First-principles data

With r²SCAN, we obtain for BaGaON (Pca21) a largest Pockels coefficient of 2.76 pm/V, a largest n3r of 28.1 pm/V and a largest n3r over the permittivity along the field of 1.56 pm/V.
Calculations on B2NAs (P-4m2) (at 2.5 GPa) with r²SCAN yield a lowest optical phonon at the zone centre (negative if imaginary) of 325.0 cm⁻¹.
With r2SCAN+rVV10 and r2SCAN, we obtain for Ba6TeSe2S3 (C2/m) a strongest infrared line of 150 cm-1, a strongest infrared line's intensity of 527 km/mol, a total infrared intensity of 3360 km/mol and a highest polar longitudinal frequency of 235 cm-1.
With r2SCAN with HSE06 band edges, we obtain for Y_Sr in Sr(OH)2 (Pnma) (in the growth that favours it most) a formation energy with Fermi level in mid gap of 0.17 eV.
With r2SCAN+U, we obtain for CaGe2VO7 (C2) a site moments (V) of 0.81 μB.
With G₀W₀@r2SCAN, we obtain for Bi3GaO6 (Cmc21) a theoretical band gap by G0W0 of 3.83 eV.
Calculations on YRhZnSi2 (I-4m2) with r²SCAN yield a resistivity times mean free path along worst axis of 19.5 ×10⁻¹⁶ Ω m².
With r2SCAN with HSE06 band edges, we obtain for a ZrSi2 contact on Si(100), with interfacial As (remark: this method failed its lab check) an electron barrier of 0.20 eV and a hole barrier of 0.92 eV.
With r²SCAN, we obtain for Al2MoO6 (P42/mnm) (at 600 K) a lattice thermal conductivity within one 100 nm grain (a) of 4.8 W/(m K), a lattice thermal conductivity within one 100 nm grain (b) of 4.8 W/(m K) and a lattice thermal conductivity within one 100 nm grain (c) of 4.1 W/(m K).
Calculations on BiClTe on MgPSe3 with r2SCAN+rVV10 yield a binding energy of 11.32 meV/Å², a spacing of 3.735 Å and an interface dipole of 0.04 eV.
With GGA-PBEsol, we obtain for NiAgCu6 (Pmm2) (-1% biaxial strain in the (010) plane) a density of states within about 0.2 eV of the Fermi level of 0.413 states/eV per atom, an energy relative to the unstrained cell of 2.536 meV/atom and a mean in-plane stress, positive in tension of -3.460 GPa.
With r2SCAN with HSE06's shift, we obtain for silicon-selenium glass (9 at.% Si and 91 at.% Se) (remark: a learned potential made the glass; this method failed a lab check: Tauc gap, between like materials) a theoretical Tauc gap of 1.424 eV.
With HSE, we obtain for a (100)-oriented surface of Y5SiSe5 (C2/m) (18.2 Å film) a theoretical band gap of 0.00 eV.
With r²SCAN, we obtain for YHf3Ir2 (Pmc21) an energy of formation of -0.81 eV per atom.
Calculations on YbGa2Ge3 (Cmc21) with r²SCAN yield a reflectance (450 nm) of 54 %, a reflectance (550 nm) of 49 %, a reflectance (633 nm) of 46 % and a reflectance (650 nm) of 46 %.
Calculations on La3RuAg (Pnma) with r2SCAN+rVV10 yield a net moment of 0.00 μB per atom.
Calculations on BiSF (P63mc) with r2SCAN shifted to the HSE06 gap with spin–orbit coupling yield a refractive index at long wavelengths of 2.72, an electronic permittivity of 7.42, a refractive index at 589 nm of 3.25, a birefringence at long wavelengths of 0.069, a birefringence at 589 nm of 0.293 and an onset of direct absorption at 1 per μm of 2.04 eV.
Calculations on Mg3ZnIn12 (P4/mmm) with r²SCAN yield a shear modulus of 8.0 GPa, a Young's modulus of 22.8 GPa, a Poisson ratio of 0.42, a density of 6.54 g/cm³, a hydrostatic bulk modulus of 45.3 GPa and a universal anisotropy index of 0.68.
With HSE, we obtain for Au2In2BiSb (P-4m2) an energy of formation of -0.10 eV per atom.
Calculations on Rb2Hg2Bi (Immm) with r2SCAN+rVV10 yield an electrons per atom (filled shells, Rb 4p) of 6.0, a band centre from the Fermi level (filled shells, Rb 4p) of -12.67 eV, an electrons per atom (filled shells, Hg 5d) of 10, a band centre from the Fermi level (filled shells, Hg 5d) of -7.51 eV, an electrons per atom (filled shells, Bi 6s) of 1.9 and a band centre from the Fermi level (filled shells, Bi 6s) of -10.63 eV.
With r²SCAN, we obtain for ZnTaO3F (P-1) an electrons per atom (filled shells, Zn 3d) of 9.9, a band centre from the valence band top (filled shells, Zn 3d) of -3.89 eV, an electrons per atom (filled shells, Ta 5d) of 2.3, a band centre from the valence band top (filled shells, Ta 5d) of -3.47 eV, an electrons per atom (filled shells, O 2p) of 5.0 and a band centre from the valence band top (filled shells, O 2p) of -2.22 eV.
With r²SCAN, we obtain for Pr2ZrS5 (Pnma) (at 600 K) a frequency below which heat is carried (50%) of 46 cm-1 and a frequency below which heat is carried (90%) of 130 cm-1.
Calculations on CsFeI4 (P21/c) with r2SCAN+U+rVV10 yield a field gradient Vzz (Cs) of -1.35 ×10²¹ V/m², a field gradient's asymmetry (Cs) of 0.69, a quadrupole coupling size (Cs) of 0.112 MHz, a highest NQR line (Cs) of 0.023 MHz, a field gradient Vzz (Fe) of -1.34 ×10²¹ V/m² and a field gradient's asymmetry (Fe) of 0.82.
Calculations on Rh2In5 (C2/m) with rev-vdW-DF2 yield a net moment of 0.00 μB per atom.